Computed values

## rhombohedral MoIn<sub>6</sub>O<sub>12</sub> (R-3)
DFT (r2SCAN) results
total magnetic moment: 0.00 μB/formula unit

## DySb3S6 (P21/m)
r2SCAN+rVV10 results
remark: 4f moments left out
total magnetic moment: 0.00 μB per formula unit

## tetragonal Zr<sub>8</sub>Hf<sub>7</sub>PbO<sub>32</sub> (I-42m)
DFT (r2SCAN) results
total magnetic moment per formula unit: 0.00 μB

## KOCN (R3m)
DFT (r2SCAN) results
net magnetisation per formula unit: 0.00 μB

## tetragonal Co<sub>2</sub>AsO<sub>4</sub>Cl (I4<sub>1</sub>/amd)
r2SCAN+U results
net moment: 0.00 μB/formula unit

## orthorhombic Fe<sub>2</sub>SrOSe<sub>2</sub> (Pmmn)
DFT (r2SCAN) results
net magnetisation per formula unit: 0.00 μB

## orthorhombic NbPS (Immm)
DFT (r2SCAN) results
magnetic moment: 0.00 μB/formula unit

## trigonal CrCaTeO<sub>6</sub> (P-31c)
DFT (r2SCAN) results
magnetic moment: 0.00 μB per formula unit

## Th2Co3Ga (P63/mmc)
DFT (r2SCAN) results
net moment per formula unit: 0.50 μB

## cubic OsFeU<sub>2</sub> (P2<sub>1</sub>3)
DFT (r2SCAN) results
magnetic moment: 0.19 μB/formula unit

## Y5Co5Ga (Cmcm)
DFT (PBE) results
total magnetic moment: 0.00 μB per formula unit

## monoclinic Ga<sub>2</sub>PtCoTe<sub>6</sub> (P2<sub>1</sub>/m)
r2SCAN+rVV10 results
net magnetisation per formula unit: 0.00 μB